We ran PBEsol on wurtzite GaP (P63mc) and found that its volume of the conventional unit cell is 80.30 Å³ and its number of atoms in the cell is 4.
We ran r2SCAN on CdS₁₄Si₂Y₆ (P3) and found that its unit cell volume is 483.7 Å³ and its number of atoms in the cell is 23.
When rock salt CGe (Fm3̄m) is calculated with GFN1-xTB (tight binding), the unit cell volume is 84.88 Å³ and the number of formula units Z is 4.
We ran r2SCAN on AlGeMn (Fdd2) and found that its conventional cell volume is 334.1 Å³ and its number of formula units Z is 8.
When AlAsNi₅ (P4/mmm) is calculated with BEEF-vdW, the volume of the unit cell is 86.95 Å³ and the number of atoms in the cell is 7.
We ran optB86b-vdW on C₃Ca₂Sc (Immm) and found that its cell volume V is 196.2 Å³ and its number of atoms in the cell is 12.
We ran PET-OMat-S (machine-learned potential) on Fe3Sn4 (C2/m) and found that its unit-cell volume is 262.9 Å³ and its number of formula units Z is 2.
We ran r2SCAN on Ba₆Hf₅O₁₈Ti (C2/m) and found that its unit-cell volume (Z = 2) is 855.6 Å³ and its volume per atom is 14.26 Å³.